Simulation summary

At the r²SCAN+U level, cobalt iron rhodium oxide (CoFeRhO4) (P4_122, no. 91) shows a G-modulus of 57.4 GPa, an elastic modulus (E) of 156 GPa, a Poisson coefficient of 0.36, a density of 6.14 g cm⁻³, a bulk modulus of 192 GPa and a universal anisotropy index (5G_V/GR + KV/KR − 6) of 0.18.
According to r²SCAN+U, NiCu2SiO5 (C2/m, no. 12) has an energy above hull (E_hull) of 42 meV per atom and a density of 4.82 g cm⁻³.
At the r²SCAN level, a (11-1) slab of magnesium niobium fluoride (MgNbF6) (C2/m, no. 12) (terminated by half a plane of F over F) shows a shift of the outer F atoms toward the vacuum, relative to the slab midplane of 0.01 angstrom.
At the r²SCAN level, calcium thorium hydride (CaThH4) (P4/mmm, no. 123) shows a visible light transmittance of a 10 nm film of 67 %, a hyperbolic bandwidth of 0.00 eV and an avg. Im ε_inter for λ from 800 to 2500 nm of 13.
At the HSE06+D3(BJ) level, CCl3F (Pnma) (remark: doubtful) shows a direction-averaged hole mass mh (harmonic mean) of 4.385 m_0.
According to r²SCAN, barium lutetium sulfide (BaLu2S4) (Pnma, no. 62) has an electric field gradient (EFG) Vzz at barium nuclei of 5.17 ×10²¹ V/m², an asymmetry parameter of the electric field gradient at Ba of 0.60, a magnitude of CQ(Ba) of 29.5 MHz and a highest NQR transition frequency for Ba of 15.6 MHz.
According to r²SCAN, magnesium platinum oxide (MgPt3O6) (Cmmm, no. 65) (for T = 300 K) has an intragrain lattice thermal conductivity along a for a grain size of 100 nm of 13 W m⁻¹ K⁻¹, a grain-interior phonon thermal conductivity parallel to b at 100 nm grain size of 11 W m⁻¹ K⁻¹ and a κL ∥ c (within one 100 nm grain) of 20 W m⁻¹ K⁻¹.
At the PBEsol+SOC level, a (10-10) slab of U-Hg compound UHg2 (P6/mmm, no. 191) (film thickness 4.4 Å) shows an E_vac − EF of 4.45 eV.
At the BLYP level, SnCs2F2Br2Cl2 (Fmmm, no. 69) shows a calculated Eg^dir of 2.798 eV.
At the r²SCAN level, ordered Mg0.25Cd0.25Hg0.25Zn0.25S (Pm, no. 6) shows a me* of 0.18 m_0.
According to r²SCAN+U, strontium chromium tantalum oxide (Sr2CrTaO6) (I4/m, no. 87) has an average QTAIM charge of Sr of 1.63 e, an average QTAIM charge of Cr of 1.91 e, an average QTAIM charge of Ta of 2.96 e and an average QTAIM charge of O of -1.36 e.
At the HSE06 level, a (110) slab of silica (C222_1, no. 20) (terminated by O over Si, from the bulk band edges) shows a CBM depth below vacuum of 2.82 eV. Experimentally, SiO2 (amorphous) has a surface electron affinity of 0.9 eV (298 K).